Simulation summary

[optPBE-vdW] Pd2InGa (space group #194), (10-10) face, d_slab = 10.8 Å: work function φ = 4.6 eV
[r²SCAN] V2ZnN (space group R-3m), (11-20) surface, 8.6 Å film: work function φ = 3.8 eV
[GGA-PBEsol] Tc6GeSi (space group #123), (103) face: work function φ = 4.8 eV
[PBEsol+U] neodymium monotelluride, slab cut parallel to the (001) plane, ~10 Å thick (remark: doubtful: the run may have ended in a false, metastable or unconverged electronic or spin state): work function φ = 3.3 eV
[r²SCAN] W5Ge (space group #129), (001) face: work function φ = 4.5 eV
[r²SCAN] Zr3Ga2 (space group #127), (201) face, terminated by Ga over Zr: work function φ = 4.2 eV
[r2SCAN+rVV10] Bi10Te3 (space group R-3m), (10-14) surface: work function φ = 4.1 eV
[r²SCAN] Ca2Ir2InSn3 (space group #8), (100) face, terminated by Ca over 2 Sn: work function φ = 3.0 eV
[r²SCAN] Pd2Ag (space group #139), (001) face, terminated by Pd over Pd: work function φ = 5.1 eV
[r²SCAN] Hf2GaC (space group #166), (0001) face, terminated by Hf over C: work function φ = 4.7 eV
[r2SCAN+rVV10] AgMo6Te6 (space group #12), (20-1) face, terminated by Te over Te and Mo: work function φ = 5.0 eV
[r²SCAN] Y5Au2 (space group #15), (111) face: work function φ = 2.8 eV